Task: estimate the r²SCAN result for LuZrGe in P4/nmm (same cell size and shape as ScZrGe).
Answer: density of states within about 0.2 eV of the Fermi level 0.565 states/eV per atom, Drude plasma energy (mean over directions) 3.299 eV, Drude plasma energy (in the basal plane) 3.677 eV, Drude plasma energy (along c) 2.367 eV, resistivity times mean free path, ρλ (mean over directions) 18.78 10⁻¹⁶ Ω m² and resistivity times mean free path, ρλ (in the basal plane) 15.57 10⁻¹⁶ Ω m²

Q: What does r²SCAN give for HgP2 in P43212?
A: The theoretical smallest direct gap is 1.445 eV.

Q: What does GGA-PBEsol give for TaV2C2 in Immm?
A: The volume is 11.2 Å³ per atom.

Task: estimate the r²SCAN result for In6SbO12 in R-3.
Answer: magnetisation 0.050 T and spin polarisation at Fermi level -96 %

Q: What does r²SCAN+rVV10 give for a CaTi2O4(001) (Cmcm)/CuInO2(01-12) (R-3m) junction (remark: this method failed a lab check: work of separation)?
A: The work of separation is 1.48 J/m².

Q: What does r²SCAN+U give for Sr2FeAlO5 in Cmc2_1?
A: The energy above hull is 90 meV/atom and the density is 4.81 g/cm³.

Q: What does r²SCAN give for Au7In2Ge2 in C2/m?
A: The electrons per atom (filled shells, Au 5d) is 9.6, the band centre from the Fermi level (filled shells, Au 5d) is -4.80 eV, the electrons per atom (filled shells, In 5s) is 1.4, the band centre from the Fermi level (filled shells, In 5s) is -5.59 eV, the electrons per atom (filled shells, In 5p) is 2.1 and the band centre from the Fermi level (filled shells, In 5p) is -4.16 eV.

Q: What does r²SCAN+rVV10 give for In4AsP3 in P-43m?
A: The specific heat at 300 K is 0.292 J/(g K).